First-principles data

Q: What does r2SCAN+rVV10 give for ScPd3(110) on SrF2(110)?
A: The shortest distance across the interface is 2.25 Å and the interfacial dipole shift is 2.34 eV.

Task: estimate the r2SCAN+rVV10 result for Pt(111) on Ba2Bi2O5(100).
Answer: shortest distance across the interface 1.98 Å and interfacial dipole shift 1.86 eV